Calculated properties

Sr₃CoMn₂O₉ (C2/m) by r2SCAN+U → distance to the convex hull 49 meV/atom, total DOS at the Fermi energy 0.25 per eV per atom, γ_bare 8.8 mJ/(mol K²), density 5.62 g/cm3